Computed values

formula & space group & theory & result \\
\hline
CoPt(NH3)4(C2O4)2·4H2O & I222 & r2SCAN+U+rVV10 shifted to the HSE06 gap & refractive index at 589 nm (along a) 1.55; refractive index at 589 nm (along b) 1.60; refractive index at 589 nm (along c) 1.74 \\
Ir2MoTa & P4/mmm & r²SCAN & colour CIELAB (L*) 79; colour CIELAB (a*) -1; colour CIELAB (b*) 0.00; colour CIELAB (C*) 1 \\
GeS2TeY4 & P2/m & r²SCAN & mean Bader charge (Y) 1.73 e; mean Bader charge (Ge) -2.13 e; mean Bader charge (Te) -1.46 e; mean Bader charge (S) -1.66 e \\
Al2NiPt & I-4m2 & GGA-PBEsol & calculated band gap 0.00 eV \\